Calculated properties

DFT (r2SCAN) run on orthorhombic YNiSn₂ (space group Cmcm, orthorhombic) finished: volume of the unit cell (16 atoms) = 350.5 Å³
DFT (r2SCAN) run on Na4Sm3TmS8 (space group R-3m) finished: unit-cell volume (hexagonal axes, 48 atoms) = 1117 Å³, volume per atom = 23.27 Å³
MACE-MPA-0 (machine-learned potential) run on trigonal CdMg₇S₆Se₂ (space group P3m1, trigonal) finished: unit cell volume = 393.8 Å³, number of formula units Z = 1
r2SCAN+rVV10 run on triclinic C₂₆H₃₄Cl₂N₆O₄ (space group P1̄, triclinic) finished: volume of the unit cell (72 atoms) = 655.2 Å³, volume per atom = 9.100 Å³
DFT-PBEsol run on tetragonal ordered Ga₀.₈Al₀.₂Sb (space group I4̄, tetragonal) finished: unit cell volume (20 atoms) = 574.6 Å³
DFT-PBEsol run on bcc Pb finished: conventional cell volume (2 atoms) = 59.56 Å³
DFT-PBEsol run on orthorhombic TiTaAl₄ (space group Amm2, orthorhombic) finished: unit-cell volume (12 atoms) = 187.9 Å³, volume per atom = 15.66 Å³
DFT-PBEsol run on cubic SrMg₃O₄ (space group Pm3̄m, cubic) finished: unit-cell volume = 95.15 Å³, number of atoms in the cell = 8
DFT (r2SCAN) run on MgCd2ZnO4 (space group Imma) finished: cell volume = 360.3 Å³, number of atoms in the cell = 32
PET-MAD-S 1.6+D3(BJ) (machine-learned potential) run on TiSnPtS6 (space group R3) finished: volume of the unit cell (hexagonal axes, Z = 3) = 552.9 Å³, volume per atom = 20.48 Å³
DFT (r2SCAN) run on orthorhombic As₂TeO₆ (space group Aea2, orthorhombic) finished: unit cell volume (36 atoms) = 490.7 Å³
vdW-DF3-opt2 run on MgAgZn (space group P-6m2) finished: unit cell volume (Z = 1) = 51.95 Å³
DFT-PBEsol run on cubic NaAg₂AlF₆ (space group Fm3̄m, cubic) finished: volume of the unit cell (Z = 4) = 498.4 Å³, volume per atom = 12.46 Å³
r2SCAN+D3(BJ) run on orthorhombic Ga₅P₂AsSb₂ (space group Imm2, orthorhombic) finished: unit-cell volume = 473.2 Å³, number of formula units Z = 2, volume per atom = 23.66 Å³
DFT-PBEsol run on rhombohedral Ta₄GaTe₃SeS₄ (space group R3m, rhombohedral) finished: unit cell volume (hexagonal axes) = 904.5 Å³, number of formula units Z = 3, volume per atom = 23.19 Å³
PET-OMat-S (machine-learned potential) run on orthorhombic LiNiO₂ (space group Imma, orthorhombic) finished: unit cell volume = 271.4 Å³, number of formula units Z = 8, volume per atom = 8.481 Å³
DFT-PBEsol run on tetragonal Fr₂KH₃ (space group I4/mmm, tetragonal) finished: unit-cell volume = 346.1 Å³, number of atoms in the cell = 12
PET-OMAD-S (machine-learned potential) run on orthorhombic W₃Hf₅Si₆Ge₂ (space group Pmm2, orthorhombic) finished: unit cell volume (Z = 1) = 264.7 Å³
DFT-PBEsol run on orthorhombic HfAu (space group Pmma, orthorhombic) finished: cell volume = 74.75 Å³, number of atoms in the cell = 4
DFT (LDA) run on trigonal AlBNP (space group P3m1, trigonal) finished: conventional cell volume = 44.65 Å³, number of atoms in the cell = 4
SevenNet-l3i5 (machine-learned potential) run on tetragonal Ba₂HfS₂Te₂ (space group I4/mmm, tetragonal) finished: unit cell volume = 440.5 Å³, number of formula units Z = 2
r2SCAN-L run on tetragonal Ti₃C₂N (space group I4/mmm, tetragonal) finished: cell volume V (Z = 2) = 119.2 Å³
r2SCAN+D3(BJ) run on Li2TeO3 (space group Cmm2) finished: conventional cell volume = 170.3 Å³, number of atoms in the cell = 12
DFT-PBEsol run on monoclinic HfNb₃C₂N₂ (space group Cm, monoclinic) finished: unit cell volume = 175.3 Å³, number of formula units Z = 2